First-principles data

CoAl(110)/fluorite-type BaF2(110) by r2SCAN+rVV10 (remark: this method failed a lab check: a work of adhesion's change between two substrates) => work of separation 0.40 J/m², work of adhesion (at most twice the metal's surface energy) 0.40 J/m², contact angle 148 degrees
cubic Hf3GeO8(1 0 0) (P-43m), 2 O termination above 2 Hf and, on the other side, 2 O termination above HfGe by r2SCAN => mean surface energy 1.61 J/m², filled surface states above valence top 0.47 eV, empty surface states below conduction bottom 0.60 eV, mean tensile surface stress averaged over directions 5.7 N/m
orthorhombic La2Ni4In3 (Cmce) by r2SCAN => volume 19.2 Å³ per atom
orthorhombic TiRhAu (Cmcm) by r2SCAN => wavelength (dip in reflectance) 410 nm, reflectance (dip in reflectance) 52 %